Calculated properties

r²SCAN gives AgGaMg₆Se₈ (space group No. 111) a volume of the unit cell of 415.0 Å³ and a number of formula units Z of 1. SevenNet-l3i5 (machine-learned potential) gives Hf₂KLaSe₆ (space group No. 123) a unit-cell volume (10 atoms) of 281.8 Å³. GGA-PBE gives C₄Hf₂WZr (space group No. 12) a unit cell volume (Z = 2) of 191.4 Å³. r²SCAN predicts that Li4Sr3P4 (space group Immm) has a unit cell volume of 439.1 Å³ and a number of formula units Z of 2. GGA-PBEsol gives AlCoGa (space group No. 216) a volume of the unit cell (12 atoms) of 176.9 Å³. r2SCAN+rVV10 predicts that ordered LaSe₀.₈S₀.₂ (space group No. 139) has a cell volume V of 550.8 Å³, a number of atoms in the cell of 20 and a volume per atom of 27.54 Å³. SG4 gives PtAu2Zn3 (space group P4/mmm) a unit cell volume of 89.14 Å³, a number of formula units Z of 1 and a volume per atom of 14.86 Å³. r²SCAN predicts that LaHg2Tl (space group Fm-3m) has a unit cell volume of 428.0 Å³ and a number of atoms in the cell of 16. r²SCAN gives Heusler LaAu2In (space group Fm-3m) a cell volume V of 373.4 Å³ and a number of formula units Z of 4. r²SCAN gives Ag₃SnSr₂Zn₄ (space group No. 115) a cell volume V (10 atoms) of 221.3 Å³. GGA-PBEsol predicts that Au6In2Sn (space group C2/m) has a cell volume of 343.4 Å³ and a number of atoms in the cell of 18. r²SCAN predicts that FeGePt₂ (space group No. 69) has a unit cell volume (32 atoms) of 465.0 Å³. r2SCAN+rVV10 gives HgPdSr₂ (space group No. 225) a volume of the unit cell of 441.3 Å³ and a number of formula units Z of 4. HSE gives ordered RbAlSe₁.₅S₀.₅ (space group No. 6) a cell volume of 282.8 Å³, a number of atoms in the cell of 8 and a volume per atom of 35.35 Å³. PET-OMAD-S+D3(BJ) (machine-learned potential) predicts that Pt₂S₆Sn (space group No. 12) (remark: doubtful: it relaxed to a cell whose proportions differ from the given one's by over 8%) has a conventional cell volume (Z = 2) of 331.1 Å³. HSE predicts that Al₃MgSr₂ (space group No. 8) has a volume of the unit cell (12 atoms) of 322.2 Å³.